HSEsol+SOC run on MoWO₃ in R3c, no. 161 finished: energy of mixing from Mo2O3 and W2O3 in the R-3c structure = -15.64 meV/atom